Calculated properties

Compound  Symmetry  Method  Result
SrCaTiNbO6  F-43m  r2SCAN  spin polarization of the current (negative for minority spin) 0.00 %; smallest principal plasma frequency 3.62 eV; maximum directional plasma frequency ω_p,max 3.62 eV; resistivity–MFP product 20.1 10⁻¹⁶ Ω m²; (ρλ)_min (best transport axis) 20.1 10⁻¹⁶ Ω m²; ρ_0λ along the worst transport axis 20.1 10⁻¹⁶ Ω m²
Co5Ta  Cmmm, No. 65  r²SCAN+rVV10  spin polarization of the current (negative for minority spin) 3 %; v_F (rms) 3.51 10⁵ m/s; smallest principal plasma frequency 2.84 eV; resistivity–MFP product 12.7 10⁻¹⁶ Ω m²; (ρλ)_min (best transport axis) 9.4 10⁻¹⁶ Ω m²; ρ_0λ along the worst transport axis 25.8 10⁻¹⁶ Ω m²
TiNiTe3  R-3, No. 148  r2SCAN  spin polarization of the current (negative for minority spin) -33 %; smallest principal plasma frequency 1.49 eV; maximum directional plasma frequency ω_p,max 1.75 eV; resistivity–MFP product 61.6 10⁻¹⁶ Ω m²; (ρλ)_min (best transport axis) 49.8 10⁻¹⁶ Ω m²; ρ_0λ along the worst transport axis 69.8 10⁻¹⁶ Ω m²